Computed values

Ni₂Pt₂Cu (No. 71) was studied in r²SCAN with spin–orbit coupling, where its Pt orbital magnetic moment (spin quantization axis along a) equals 0.090 μ_B.
Within r²SCAN with spin–orbit coupling, HfZrFeRu (No. 216) is found to have a Ru orbital magnetic moment (spin quantization axis along a) of 0.003 μ_B.
ZrTaFe (Imma) was studied in r²SCAN with spin–orbit coupling, where its orbital magnetic moment of iron with spins along the b axis equals 0.046 μ_B.
Within r²SCAN with spin–orbit coupling, Ta5Nb4Fe (P4/mmm) is found to have a local orbital moment on Fe for spin quantisation along the c axis of 0.066 μ_B and a Fe orbital magnetic moment (spin quantization axis along a) of 0.064 μ_B.
CuInCrS₄ (No. 74) was studied in r²SCAN with spin–orbit coupling, where its Cu orbital magnetic moment (spin quantization axis along a) equals 0.032 μ_B and its local orbital moment on Cu for spin quantisation along the c axis equals 0.026 μ_B.
CoPt₃ (No. 47) was studied in r²SCAN with spin–orbit coupling, where its orbital magnetic moment of cobalt with spins along the b axis equals 0.081 μ_B.
Fe₂Ni₅Cu (No. 139) was studied in r²SCAN with spin–orbit coupling, where its local orbital moment on Cu for spin quantisation along the c axis equals 0.006 μ_B and its Cu orbital magnetic moment (spin quantization axis along a) equals 0.005 μ_B.
MnFe₁₄Co (No. 65) was studied in r²SCAN with spin–orbit coupling, where its local orbital moment on Co for spin quantisation along the c axis equals 0.066 μ_B.
Ca₃Mg₂Ni₂As₄ (No. 164) was studied in r²SCAN with spin–orbit coupling, where its local orbital moment on Ni for spin quantisation along the c axis equals 0.031 μ_B and its Ni orbital magnetic moment (spin quantization axis along a) equals 0.043 μ_B.
Mn₂Ni₄Zn₃ (No. 164) was studied in r²SCAN with spin–orbit coupling, where its Mn orbital magnetic moment (spin quantization axis along [0.12 0.06 1]) equals 0.010 μ_B and its Mn orbital magnetic moment (spin quantization axis along [1 0.50 −0.03]) equals 0.010 μ_B.
Ta₂Mn₃Al (No. 194) was studied in r²SCAN with spin–orbit coupling, where its Ta orbital moment for magnetization along [1 1̄ 0] equals -0.002 μ_B.
LaCoRh₂B (No. 123) was studied in r²SCAN with spin–orbit coupling, where its local orbital moment on La for spin quantisation along the c axis equals -0.003 μ_B, its local orbital moment on Co for spin quantisation along the c axis equals 0.078 μ_B, its local orbital moment on B for spin quantisation along the c axis equals 0.002 μ_B, its La orbital magnetic moment (spin quantization axis along a) equals -0.002 μ_B and its Co orbital magnetic moment (spin quantization axis along a) equals 0.034 μ_B.
Within r²SCAN with spin–orbit coupling, BaV₂F₈ (No. 12) is found to have an orbital magnetic moment of vanadium with spins along the b axis of -0.044 μ_B.
Cu₂ScCrO₄ (No. 164) was studied in r²SCAN with spin–orbit coupling, where its local orbital moment on Cr for spin quantisation along the c axis equals -0.026 μ_B and its Cr orbital magnetic moment (spin quantization axis along a) equals -0.025 μ_B.
Ra₂CrF₆ (No. 64) was studied in r²SCAN with spin–orbit coupling, where its local orbital moment on Cr for spin quantisation along the c axis equals -0.027 μ_B.
FeAuO₄ (No. 109) was studied in r²SCAN with spin–orbit coupling, where its local orbital moment on Au for spin quantisation along the c axis equals 0.020 μ_B and its Au orbital moment for magnetization along [1 1̄ 0] equals 0.014 μ_B.